{"formula": "Bi6Cd3Te2Cl8", "sg": "C2/m", "xc": "r2SCAN+rVV10", "density [g/cm³]": 6.19, "energy relative to competing phases [meV/atom]": 46, "cohesive energy E_c [eV atom⁻¹]": 2.69}
{"formula": "MnBa2SiN5", "sg": "Cc, #9", "xc": "r2SCAN", "density [g/cm³]": 5.17, "cohesive energy E_c [eV atom⁻¹]": 4.73}
{"formula": "AuRbTe2", "sg": "P4/mbm, #127", "xc": "r2SCAN+rVV10", "density [g/cm³]": 6.38, "energy relative to competing phases [meV/atom]": -20, "cohesive energy E_c [eV atom⁻¹]": 2.98}
{"formula": "Ge3S4F4", "sg": "P-4, #81", "xc": "r2SCAN+rVV10", "density [g/cm³]": 3.28, "energy relative to competing phases [meV/atom]": 21, "cohesive energy E_c [eV atom⁻¹]": 3.92}
{"formula": "AuCsBrCl2", "sg": "I4/mmm, #139", "xc": "r2SCAN+rVV10", "density [g/cm³]": 5.20, "energy relative to competing phases [meV/atom]": 14, "cohesive energy E_c [eV atom⁻¹]": 2.92}
{"formula": "TlAuLi2", "sg": "Fm-3m, #225", "xc": "PBE", "density [g/cm³]": 9.73, "energy relative to competing phases [meV/atom]": -4, "cohesive energy E_c [eV atom⁻¹]": 2.46, "electronic density of states at the Fermi level N(E_F) [per eV per atom]": 0.31}
{"formula": "K2NaInBi2", "sg": "Ibam", "xc": "r2SCAN+rVV10", "density [g/cm³]": 4.94, "energy relative to competing phases [meV/atom]": -50, "cohesive energy E_c [eV atom⁻¹]": 2.30}
{"formula": "AlTa", "sg": "P-3m1, #164", "xc": "PBEsol", "density [g/cm³]": 10.20, "average distance from each atom to its closest neighbor [angstrom]": 2.812, "lattice parameter along the a axis [angstrom]": 2.898, "c [angstrom]": 9.309, "average Ta-site bond length (12 nearest neighbors) [angstrom]": 2.910}